Computed values

VSnInF$_6$ in P1 was studied in r2SCAN+U+rVV10, where its average self-force constant of In equals 40 N/m, its average self-force constant of Sn equals 131 N/m, its average self-force constant of V equals 388 N/m and its average self-force constant of F equals 99 N/m.